Simulation summary

crystal; space group; system; theory; remark; result
Hf2SnN MAX phase; -; -; r²SCAN; -; "states at the Fermi level per eV per atom of its element (Hf 5d) 0.55; states at the Fermi level per eV per atom of its element (Sn 5s) 0.040; states at the Fermi level per eV per atom of its element (Sn 5p) 0.18; states at the Fermi level per eV per atom of its element (N 2p) 0.10"
Na2MnSi2O6; Pnnm; -; r2SCAN+U shifted to the HSE06 gap; -; "refractive index at 589 nm (along a) 1.64; refractive index at 589 nm (along b) 1.64; refractive index at 589 nm (along c) 1.63"
alpha-Ta2C; -; dilute oxygen dopant on a carbon site; r²SCAN; with a chemical potential of -2.09 eV for the replaced atom; heat of solution from its element -3.34 eV
Mn2Pt9Ga; P4/mmm; -; r²SCAN; -; "elastic constant (C11) 312 GPa; elastic constant (C12) 188 GPa; elastic constant (C13) 191 GPa; elastic constant (C33) 313 GPa; elastic constant (C44) 96.4 GPa; elastic constant (C66) 102 GPa"